DFT results

1. Si2GeC3 (Cm), -1.6% biaxial strain in the (100) plane: DFT-r2SCAN (remark: doubtful) effective mass of electrons 0.42 m_0
2. orthorhombic LiHfNO (Pmmn, #59): DFT-r2SCAN effective mass of electrons 0.60 m_0